compound & space group & theory & remark & energy of mixing from FeNb2S6 and FeNb2Te6 in the C2/m structure [meV/atom] \\
\hline
monoclinic FeNb$_2$TeS$_5$ & Cm & MACE-MPA-0 (machine-learned potential) & doubtful: it includes the strain energy of another functional's geometry & -7.212 \\